Computed values

the cesium thallium iron iodide CsTlFe2I8 (P-3) was studied in r2SCAN+U+rVV10 shifted to the HSE06 gap, where its calculated onset above band gap equals 0.09 eV, its onset of direct absorption at 10 per μm equals 2.13 eV, its direct absorption at 589 nm equals 7.5 per μm and its efficiency of an ideal solar cell 0.5 μm thick by direct absorption equals 20.6 %.

Hf2GaBi3 (P-4m2) was studied in r2SCAN, where its mean Bader charge (Hf) equals 1.39 e, its mean Bader charge (Ga) equals -0.41 e and its mean Bader charge (Bi) equals -0.79 e.

Within r2SCAN+rVV10, KLi2SbCl6 (R-3) is found to have a calculated band gap of 3.62 eV.

Within r2SCAN, the yttrium indium oxide Y6In3O2 (I4/mmm) is found to have a bulk modulus of 70 GPa.

Within r2SCAN+rVV10, half-Heusler TiPtSb is found to have a largest atomic moment of 0.85 μB, a magnetisation of 0.19 T, a size of the spin polarisation at Fermi level of 98 % and a lead of parallel spins over the best other order of 42.4 meV per magnetic atom.

Within HSE06, LaPtZn intermetallic (P6_3/mmc) (remark: doubtful) is found to have a density of states within about 0.2 eV of the Fermi level of 0.636 states/eV per atom.

Within r2SCAN, the ordered Mg0.5Cd0.5Se (110) surface (Pna2_1) is found to have a surface energy of 0.41 J/m2.

Within MACE-MPA-0 (machine-learned potential), Au2Ni3Sn2 (R-3m) is found to have a lowest optical phonon at the zone centre (negative if imaginary) of 57.54 cm⁻¹.

Within r2SCAN+rVV10, zincalstibite (Zn2AlSb(OH)12) is found to have a nearest neighbours (O–H) of 0.98 Å, a nearest neighbours (Al–O) of 1.91 Å, a nearest neighbours (Sb–O) of 1.97 Å and a nearest neighbours (Zn–O) of 2.09 Å.

Within r2SCAN, LaRhIn5 intermetallic (P4/mmm) is found to have an interband ε2 (3 eV) of 12 and an interband ε2 (5 eV) of 6.8.

Within r2SCAN+U+rVV10, the cobalt manganese oxide CoMn5O12 (C2/m) (at 300 K) is found to have a frequency below which heat is carried in 100 nm grains (50%) of 180 cm-1 and a frequency below which heat is carried in 100 nm grains (90%) of 341 cm-1.

BaAg2HfSe3S (P1) was studied in DD-RSH-CAM, where its calculated band gap equals 2.24 eV.

A (100)-oriented surface of Nb7Ru intermetallic (I4/mmm) (6.9 Å film) was studied in r2SCAN, where its density of states within about 0.2 eV of the Fermi level equals 1.127 states/eV per atom.

Within HSE06, LaAu3Sc4O12 (Im-3) is found to have a calculated least direct gap of 3.63 eV, a calculated band gap with spin-orbit coupling of 3.49 eV and a calculated least direct gap with spin-orbit coupling of 3.65 eV.

BaAg2HfTeS2Se (P1) was studied in PBEsol, where its calculated smallest direct gap equals 1.678 eV.

manganese(II) metasilicate (C2/c) was studied in HSE06, where its electronic permittivity equals 3.00, its refractive index equals 1.73, its birefringence equals 0.032, its reflectance below the gap equals 0.072 and its electronic polarisability equals 5.55 Å³ per formula unit. Experiment gives MnSiO3 (rhodonite, P-1) a refractive index of 1.733 (at 589 nm) and a size of the birefringence of 0.014 (at 589 nm).

Gallium on the silicon site in LiGaSi2O6 clinopyroxene (C2/c) was studied in r2SCAN with HSE06 band edges (remark: The perfect crystal gains by a distortion that a defect or a carrier set off in another calculation, so it is probably unstable at 0 K, and these numbers are for the undistorted form), where its transition level above valence band (0/-1) equals 1.46 eV and its transition level below conduction band (0/-1) equals 5.06 eV.

Within r2SCAN+rVV10 shifted to the HSE06 gap, the francium strontium bismuth antimonide Fr2Sr2BiSb (P4mm) is found to have a refractive index at long wavelengths of 2.59, an electronic permittivity of 6.69, a refractive index at 589 nm of 3.40, a birefringence at long wavelengths of 0.050, a birefringence at 589 nm of 0.383 and an onset of direct absorption at 1 per μm of 1.77 eV.

NiCo3As3S5 (R3) was studied in r2SCAN, where its shear modulus equals 82.8 GPa, its Young's modulus equals 203 GPa, its Poisson ratio equals 0.23, its density equals 5.90 g/cm³, its hydrostatic bulk modulus equals 124 GPa and its universal anisotropy index equals 0.13.

WMoSn intermetallic (I4/mmm) (at 4.5 GPa) was studied in r2SCAN, where its lowest optical phonon at the zone centre (negative if imaginary) equals 66.88 cm⁻¹.

C24H30Dy2O18P6 (P-1) was studied in r2SCAN+rVV10, where its bulk over shear modulus equals 2.04, its longitudinal sound speed equals 3.69 km/s, its transverse sound speed equals 2.01 km/s, its mean sound speed equals 2.24 km/s, its Debye temperature equals 307 K and its minimum lattice thermal conductivity equals 0.91 W/(m K).

the francium sodium thallium iodide Fr2NaTlI6 (Fm-3m) was studied in r2SCAN+rVV10, where its nearest neighbours (Tl–I) equals 2.97 Å, its nearest neighbours (Na–I) equals 3.07 Å and its nearest neighbours (Fr–I) equals 4.28 Å.

Within r2SCAN, glassy Sn-Zn-Ga-O (cation ratio Sn:Zn:Ga = 52:39:9) (remark: a learned potential made the glass) is found to have a static dielectric constant of 14.467.

Within r2SCAN, the manganese antimonide Mn11Sb8 (Pnma) is found to have a net moment of 0.00 μB/atom.

an InN (10-10)/Si (110) stack was studied in r2SCAN+rVV10 with HSE06 band edges, where its valence offset (film less substrate) equals -1.10 eV and its conduction offset (film less substrate) equals -1.53 eV.

Within SG4, SrPdP (I41md) (-0.5% uniaxial strain along [100]) is found to have a density of states within about 0.2 eV of the Fermi level of 0.423 states/eV per atom, an energy relative to the unstrained cell of 0.176 meV/atom and a uniaxial stress, positive in tension of -0.473 GPa.

the lanthanum titanium arsenide LaTiAs (P4/nmm) was studied in r2SCAN, where its field gradient Vzz (As) equals 2.74 ×10²¹ V/m², its field gradient's asymmetry (As) equals 0.00, its quadrupole coupling size (As) equals 20.6 MHz and its highest NQR line (As) equals 10.3 MHz.

ordered TeOI3.5Br0.5 (P1) was studied in rVV10, where its lowest optical phonon at the zone centre (negative if imaginary) equals 15.55 cm⁻¹.

Within r2SCAN, the (310) surface of Lu2Ag2Sn (P4/mbm) is found to have a work function of 3.87 eV.

Within r2SCAN+rVV10, the MgAg (100)/TiC (100) interface is found to have a work of separation of 1.67 J/m², a shortest distance across of 2.20 Å and a contact potential of -0.397 eV.

Within HSE06, Ca2RuInN (P4/mmm) is found to have a calculated band gap with spin-orbit coupling of 0.00 eV.

Within LDA, CuSbS (Pmn21) is found to have a density of states within about 0.2 eV of the Fermi level of 0.344 states/eV per atom.